At the r²SCAN level, the lithium strontium bismuth sulfide LiSr2BiS4 [Imma] shows a conduction-band density-of-states effective mass of 0.87 m₀, an effective density of states for electrons at T = 300 K of 2e+19 cm^-3, an energy separation between the two lowest conduction bands of 0.72 eV, a m_h* of 1.3 m₀, a valence band DOS mass of 2.6 m₀ and a valence-band effective DOS at 300 K of 1.1e+20 cm^-3. At the r2SCAN+rVV10 level, C7H18N2 [Cmc21] shows a conduction-band density-of-states effective mass of 6.0 m₀, an effective density of states for electrons at T = 300 K of 3.7e+20 cm^-3, an energy separation between the two lowest conduction bands of 0.00 eV, a m_h* of 2.6 m₀, a valence band DOS mass of 4.0 m₀ and a valence-band effective DOS at 300 K of 2e+20 cm^-3. According to r2SCAN+U, the sodium manganese titanium fluoride Na2MnTiF8 [Cmmm] has a conduction-band density-of-states effective mass of 17 m₀, an effective density of states for electrons at T = 300 K of 1.8e+21 cm^-3, an E(next same-spin CB) − E(lowest CB) of 0.15 eV, an energy separation to the opposite-spin conduction band minimum of 0.10 eV, a m_h* of 2.8 m₀ and a valence band DOS mass of 4.8 m₀. According to r2SCAN+rVV10, the barium protactinium arsenide Ba2PaAs3 [C2/m] has a conduction-band density-of-states effective mass of 0.85 m₀, an effective density of states for electrons at T = 300 K of 2e+19 cm^-3, an energy separation between the two lowest conduction bands of 0.21 eV, a m_h* of 1.4 m₀, a valence band DOS mass of 2.6 m₀ and a valence-band effective DOS at 300 K of 1.1e+20 cm^-3. At the r2SCAN+rVV10 level, the thallium protactinium uranium sulfide Tl2PaU2S6 [C2/m] shows a conduction-band density-of-states effective mass of 4.7 m₀, an effective density of states for electrons at T = 300 K of 2.5e+20 cm^-3, an E(next same-spin CB) − E(lowest CB) of 0.00 eV, a m_h* of 13 m₀, a valence band DOS mass of 9.9 m₀ and a valence-band effective DOS at 300 K of 7.8e+20 cm^-3. According to r2SCAN+rVV10, YBr3 [R-3] has a conduction-band density-of-states effective mass of 7.9 m₀, an effective density of states for electrons at T = 300 K of 5.6e+20 cm^-3, an energy separation between the two lowest conduction bands of 0.00 eV, a m_h* of 1.5 m₀, a valence band DOS mass of 2.2 m₀ and a valence-band effective DOS at 300 K of 8.3e+19 cm^-3. At the r2SCAN+rVV10 level, the potassium thallium beryllium chloride KTlBeCl4 [P21/m] shows a conduction-band density-of-states effective mass of 4.4 m₀, an effective density of states for electrons at T = 300 K of 2.3e+20 cm^-3, an energy separation between the two lowest conduction bands of 0.00 eV, a m_h* of 1.5 m₀, a valence band DOS mass of 2.9 m₀ and a valence-band effective DOS at 300 K of 1.2e+20 cm^-3. According to r2SCAN+U, the lanthanum cobalt oxide La3CoO6 [Cmc21] has a conduction-band density-of-states effective mass of 9.4 m₀, an effective density of states for electrons at T = 300 K of 7.2e+20 cm^-3, an E(next same-spin CB) − E(lowest CB) of 0.00 eV, an energy separation to the opposite-spin conduction band minimum of 2.23 eV, a m_h* of 8.9 m₀ and a valence band DOS mass of 7.1 m₀. At the r2SCAN+U level, the cesium chromium thorium oxide CsCr2ThO8 [P-1] shows a conduction-band density-of-states effective mass of 2.7 m₀, an effective density of states for electrons at T = 300 K of 1.1e+20 cm^-3, an E(next same-spin CB) − E(lowest CB) of 0.02 eV, a m_h* of 37 m₀, a valence band DOS mass of 9.9 m₀ and a valence-band effective DOS at 300 K of 7.9e+20 cm^-3. According to r2SCAN+rVV10, the radium platinum chloride RaPtCl5 [C2/c] has a conduction-band density-of-states effective mass of 1.8 m₀, an effective density of states for electrons at T = 300 K of 6.2e+19 cm^-3, an E(next same-spin CB) − E(lowest CB) of 0.00 eV, a m_h* of 0.10 m₀, a valence band DOS mass of 2.5 m₀ and a valence-band effective DOS at 300 K of 9.6e+19 cm^-3. At the r2SCAN+rVV10 level, C16H20Fe4MoN4O20 [I-42m] shows a conduction-band density-of-states effective mass of 11 m₀, an effective density of states for electrons at T = 300 K of 9.2e+20 cm^-3, an E(next same-spin CB) − E(lowest CB) of 0.39 eV, a m_h* of 18 m₀, a valence band DOS mass of 10 m₀ and a valence-band effective DOS at 300 K of 8e+20 cm^-3. According to r²SCAN, AgAs2O6 [C2/c] has a conduction-band density-of-states effective mass of 5.0 m₀, an effective density of states for electrons at T = 300 K of 2.8e+20 cm^-3, an E(next same-spin CB) − E(lowest CB) of 0.03 eV, a m_h* of 3.1 m₀, a valence band DOS mass of 5.0 m₀ and a valence-band effective DOS at 300 K of 2.8e+20 cm^-3. According to r2SCAN+rVV10, TlBr2 [Pnna] has a conduction-band density-of-states effective mass of 0.62 m₀, an effective density of states for electrons at T = 300 K of 1.2e+19 cm^-3, an energy separation between the two lowest conduction bands of 0.11 eV, a m_h* of 2.9 m₀, a valence band DOS mass of 3.8 m₀ and a valence-band effective DOS at 300 K of 1.9e+20 cm^-3. According to r2SCAN+U, ZnNiSnO(PO4)2 [Pnma] has a conduction-band density-of-states effective mass of 0.39 m₀, an effective density of states for electrons at T = 300 K of 6.2e+18 cm^-3, an E(next same-spin CB) − E(lowest CB) of 0.55 eV, an energy separation to the opposite-spin conduction band minimum of 0.02 eV, a m_h* of 3.4 m₀ and a valence band DOS mass of 4.5 m₀. According to r2SCAN+U, the magnesium chromium fluoride MgCrF5 [C2/c] has a conduction-band density-of-states effective mass of 5.4 m₀, an effective density of states for electrons at T = 300 K of 3.1e+20 cm^-3, an E(next same-spin CB) − E(lowest CB) of 0.72 eV, an energy separation to the opposite-spin conduction band minimum of 1.16 eV, a m_h* of 7.2 m₀ and a valence band DOS mass of 4.2 m₀. At the r²SCAN level, SrB2O4 [Cccm] shows a conduction-band density-of-states effective mass of 1.1 m₀, an effective density of states for electrons at T = 300 K of 2.9e+19 cm^-3, an energy separation between the two lowest conduction bands of 0.07 eV, a m_h* of 2.6 m₀, a valence band DOS mass of 2.8 m₀ and a valence-band effective DOS at 300 K of 1.2e+20 cm^-3.